DFT results

According to MACE-MPA-0 (machine-learned potential), SrMgInZn (R3m) has an incompressibility of 26 GPa.
According to r2SCAN+U, Sr5Fe4MoO15 (C2/m) has an incompressibility of 161 GPa.
At the r2SCAN+rVV10 level, BaNd2ZnO5 (I4/mcm) shows an incompressibility of 133 GPa.
According to r2SCAN+rVV10, Sr2CaAl2Sb4 (C2/m) has an incompressibility of 39 GPa.